First-principles data

r2SCAN+U run on B2 Fe1 O6 Sn1 [P-1] finished: atomic volume = 10 Å^3/atom
r2SCAN+rVV10 run on Br5 In1 Tl2 [I4mm] finished: energy above the convex hull = 76 meV/atom, cohesive energy = 2.77 eV/atom, D_calc = 5.23 g/cm^3, formation energy with SOC = -0.874 eV/atom
r2SCAN's bands fitted to HSE06's (with spin-orbit coupling) run on Ga2 Ge1 S1 [I-42d], temperature: 900, bands: hse06, carriers: holes, doping: 19 finished: Eg of the adopted band structure in HSE06 with spin-orbit interaction = 1.45 eV
r²SCAN run on Ti2AlC MAX phase, chromium at the titanium position, 1 in 16 finished: energy of substitution = 1.6 eV
r²SCAN run on Ag1 Au1 Pt4 [P3m1] finished: net magnetization = 0.0 Bohr magnetons per atom
r²SCAN run on In6 Ir1 Sr1 [Pmma] finished: average Sr Bader charge = 1.35 e, average Ir Bader charge = -1.38 e, average In Bader charge = 0.00 e
HSE06 + SOC run on Sr2Ca2Bi2Se [I4/mmm] finished: thermopower S (undoped, T = 900 K) = -160 μV K⁻¹
r2SCAN+rVV10 run on C7H11ClCuN2O [P-1] finished: electron effective mass for density of states calculations = 17 m_0, conduction band effective density of states Nc at 300 K = 1.8e+21 cm⁻³, energy offset of the next same-spin conduction band = 2.29 eV, hole density-of-states effective mass = 19 m_0, effective valence band density of states (300 K) = 2e+21 cm⁻³, separation of the two highest valence bands in the VBM spin channel = 0.18 eV
r²SCAN run on Hf2 Mn1 Zr1 [P4/mmm] finished: atomic volume = 21 Å^3/atom
GGA-PBEsol run on Cd1 Cs2 O2 [I4/mmm] finished: calculated electronic band gap = 1.8 eV
r2SCAN+rVV10 run on Mg2 Sb4 Sr3 [C2/m] finished: imaginary part of the interband dielectric function at 0.5 eV = 1.6, imaginary part of the interband dielectric function at 0.75 eV = 0.99, imaginary part of the interband dielectric function at 1 eV = 0.90, imaginary part of the interband dielectric function at 1.25 eV = 1.3, imaginary part of the interband dielectric function at 1.5 eV = 1.5, imaginary part of the interband dielectric function at 2 eV = 3.0
r²SCAN run on ZnHfN2 [P3m1] finished: D_calc = 9.37 g/cm^3, E_compound − E_competing phases = -69 meV/atom, cohesive energy = 5.53 eV/atom
r²SCAN run on Co1 Cs1 Np2 S4 [Cmcm] finished: minimum cobalt–sulfur bond distance d_min = 2.32 Å, minimum neptunium–sulfur bond distance d_min = 2.77 Å, minimum cesium–sulfur bond distance d_min = 3.42 Å
r2SCAN + SOC run on cuspidine (Ca4Si2O7F2) finished: r2SCAN gap with SOC = 5.37 eV
r²SCAN run on Ge4 La3 Pd2 [C2/m] finished: incompressibility = 85 GPa
r2SCAN+rVV10 shifted to the HSE06 gap run on Cd2 K1 P2 Rb1 [P-3m1] finished: calculated absorption onset relative to the band gap = 0.02 eV, photon energy at which the direct absorption coefficient reaches 10 μm⁻¹ = 1.83 eV, α_dir(589 nm) = 13 per μm, theoretical maximum power conversion efficiency of a 0.5 μm thick solar cell from direct absorption = 31.1 %